{"formula": "monoclinic SrCa₅O₆", "sg": "C2/m", "case": "valence-band holes", "xc": "HSE06 + spin-orbit coupling", "Seebeck coefficient at 300 K and a carrier concentration of 1e+18 cm⁻³ [μV K⁻¹]": 638, "Seebeck coefficient at 300 K and a carrier concentration of 1e+19 cm⁻³ [μV K⁻¹]": 441, "Seebeck coefficient at 300 K and a carrier concentration of 1e+20 cm⁻³ [μV K⁻¹]": 253, "Seebeck coefficient at 300 K and a carrier concentration of 1e+21 cm⁻³ [μV K⁻¹]": 106}
{"formula": "Fe3AlGe", "sg": "R-3m", "case": "(0001) surface, ending in Fe3Al over Fe3Al", "xc": "r2SCAN", "E_vac − EF [eV]": 4.86}
{"formula": "tetragonal MnPt₂Au", "sg": "P4/mmm", "xc": "r2SCAN", "manganese electric field gradient (Vzz) [×10²¹ V/m²]": -1.04, "quadrupole asymmetry parameter for manganese": 0.00, "magnitude of e²qQ/h at the Mn site [MHz]": 8.27, "highest pure quadrupole resonance frequency of manganese [MHz]": 2.48}
{"formula": "CuAu-ordered In₀.₅Ga₀.₅Sb", "sg": "P-4m2", "xc": "r2SCAN", "calculated energy gap [eV]": 0.00, "measured": "In0.5Ga0.5Sb (alloy, F-43m): band gap = 0.43 eV"}
{"formula": "omeiite (OsAs₂)", "case": "n-type conduction", "xc": "r2SCAN + spin-orbit coupling", "remark": "The undoped crystal's own electrons and holes change the coefficient by 10 μV/K or more up to 10¹⁸ per cm³ at 600 K and up to 10¹⁹ at 900 K, and the second set's often at heavier doping and lower temperature too. Those values hang on the gap, and on giving electrons and holes the same relaxation time. r2SCAN usually makes a gap too narrow. HSE06 gives these bands a gap of 1.20 eV", "(PF/τ)_max (300 K) [×10¹⁰ W/(m K² s)]": 26, "(PF/τ)_max (600 K) [×10¹⁰ W/(m K² s)]": 74, "(PF/τ)_max (900 K) [×10¹⁰ W/(m K² s)]": 120}
{"formula": "monoclinic Na₂BaNpCl₈", "sg": "P2/m", "xc": "HSE06", "calculated energy gap [eV]": 2.57}
{"formula": "TmFeO3", "sg": "Pnma", "xc": "BLYP", "remark": "of the electrons alone, at long wavelengths", "refractive index": 3.52, "linear birefringence": 0.235}
{"formula": "cubic Sr₂FeH₆", "sg": "Fm-3m", "case": "n-type conduction", "xc": "HSE06 + spin-orbit coupling", "Seebeck coefficient at 600 K and a carrier concentration of 1e+18 cm⁻³ [μV K⁻¹]": -744, "Seebeck coefficient at 600 K and a carrier concentration of 1e+19 cm⁻³ [μV K⁻¹]": -546, "Seebeck coefficient at 600 K and a carrier concentration of 1e+20 cm⁻³ [μV K⁻¹]": -349, "Seebeck coefficient at 600 K and a carrier concentration of 1e+21 cm⁻³ [μV K⁻¹]": -165}
{"formula": "AgCoF4", "sg": "P-1", "xc": "r2SCAN+U", "magnetic moment per atom [μ_B/atom]": 0.00}
{"formula": "BaMg2N2", "sg": "I4/mmm", "xc": "r2SCAN", "magnitude of e²qQ/h at the Mg site [MHz]": 7.36, "highest pure quadrupole resonance frequency of magnesium [MHz]": 2.21, "nitrogen electric field gradient (Vzz) [×10²¹ V/m²]": 0.58, "quadrupole asymmetry parameter for nitrogen": 0.00, "magnitude of e²qQ/h at the N site [MHz]": 0.285, "highest pure quadrupole resonance frequency of nitrogen [MHz]": 0.214}
{"formula": "tetragonal ZrNbCu₂Si₄", "sg": "P4mm", "xc": "r2SCAN", "N(EF) [per eV per atom]": 0.18}
{"formula": "cubic barium stannate", "case": "based on the r²SCAN-rVV10 crystal structure", "xc": "r2SCAN", "high-frequency dielectric constant": 4.31, "measured": "electronic permittivity = 3.39 (cubic perovskite, single crystal)"}
{"formula": "tetragonal KPrTe₄", "sg": "P4/nbm", "xc": "r2SCAN+rVV10", "remark": "without LO-TO splitting", "ω_max(Γ) [cm⁻¹]": 181}
{"formula": "Ga7AlP8", "sg": "F-43m", "xc": "r2SCAN", "energy above the ground-state hull [meV per atom]": 2, "E_coh per atom [eV/atom]": 3.71, "volumetric mass density [g/cm³]": 3.90}
{"formula": "monoclinic ZrVSi₂O₇", "sg": "C2", "xc": "HSE06", "average electron effective mass [m_e]": 2.12}
{"formula": "orthorhombic MnAl₂Ge", "sg": "Cmcm", "case": "FM", "xc": "LDA", "magnetic moment per atom [μ_B/atom]": 0.00}